Crystal; Space group; Theory; Remark; Result
WMn3Pd12; P4/mmm, tetragonal; r2SCAN meta-GGA; -; total spin moment 14.22 μB/formula unit
Re2Se3Te; P3m1, trigonal; PBE+rVV10L; -; total spin moment 0.49 μB/formula unit
TiVMo2O8; P-1, triclinic; DFT (PBEsol); another spin order may be lower; total magnetic moment 0.58 μB per formula unit
TiNbCo5Ni; Pmm2, orthorhombic; MS1; "doubtful; another spin order may be lower"; total magnetic moment 3.63 μB/formula unit
La4CN; P2/m, monoclinic; r2SCAN+rVV10; -; net magnetic moment per f.u. 0.43 Bohr magnetons
CoGa2Se4; I-42m; rev-vdW-DF2+U+SOC; -; magnetic moment per formula unit 0.00 μB
green phase BaGd2CuO5; -; r2SCAN+rVV10; in its own antiferromagnetic order; magnetic moment 0.00 μB/formula unit
Sc2NiInO6; R3; HSE06 hybrid DFT; another spin order may be lower; magnetic moment 1.0 μB/formula unit
NaAl2OF5; P4/mmm, tetragonal; r2SCAN meta-GGA; -; net magnetic moment 0.00 μB/formula unit
KSbO2; C2/c, monoclinic; r2SCAN meta-GGA; -; magnetic moment per formula unit 0.00 μB
Cs4CoTiO6; Amm2, orthorhombic; r2SCAN+U; -; total spin moment 0.00 μB per formula unit
Ca2Pd4As3; P-62m, hexagonal; r2SCAN meta-GGA; -; total magnetic moment 0.00 μB per formula unit
MnPt5; P4/mmm, tetragonal; r2SCAN meta-GGA; -; net moment per formula unit 0.00 μB
RuVF6; R-3; r2SCAN+rVV10; -; net moment 1.00 μB/formula unit
Cs3NaAu3; C2/m; r2SCAN meta-GGA; -; net magnetic moment per f.u. 0.00 Bohr magnetons
MgVO3; Cmcm, orthorhombic; r2SCAN meta-GGA; other calculations of this phase find no net moment; net magnetic moment 1.00 μB per formula unit